First-principles data

r2SCAN run on CaNi2As2 (I4/mmm) finished: EFG V_zz (Ca) = -0.59 ×10²¹ V/m², asymmetry parameter of the electric field gradient at Ca = 0.00, unsigned quadrupole coupling constant (QCC) of Ca = 0.585 MHz, highest Ca NQR frequency = 0.125 MHz, EFG V_zz (Ni) = 1.68 ×10²¹ V/m², asymmetry parameter of the electric field gradient at Ni = 0.01